DFT results

| compound | space group | functional | ΔHf [eV atom⁻¹] |
|---|---|---|---|
| TlBa2CuHgO5 | I4mm, No. 107 | r²SCAN+U | -1.60 |
| Sc4Zr | I4/m | r²SCAN | 0.07 |
| Sc3Ag | I4/mcm, No. 140 | r²SCAN | -0.14 |
| SrTiSi2O7 | Cmcm, No. 63 | r²SCAN+rVV10 | -3.27 |
| Bi2O2Te | I4/mmm | r²SCAN+D3(BJ)-ATM | -0.99 |
| La4ScTe5 | R-3m, No. 166 | r²SCAN+rVV10 | -1.72 |
| ZnGe2P2 | I41/amd, No. 141 | r²SCAN+rVV10 | -0.17 |
| NiAu6 | C2/m, No. 12 | r²SCAN | 0.08 |
| Mn4CrSe8 | R-3m, No. 166 | r²SCAN | -0.74 |
| AuAlO2 | R-3m, No. 166 | r²SCAN | -2.09 |
| In2CrO3 | P-1 | r²SCAN+U | -1.74 |
| TaNb6Au | Amm2, No. 38 | r²SCAN | -0.08 |
| CdTi2C | R-3m | r²SCAN-L | -0.62 |
| LaTiF7 | P21/c, No. 14 | r²SCAN | -4.04 |
| CoPt3Ge4 | Pm, No. 6 | r²SCAN | -0.39 |
| In3AsSe3 | Pmn21, No. 31 | r²SCAN+rVV10 | -0.57 |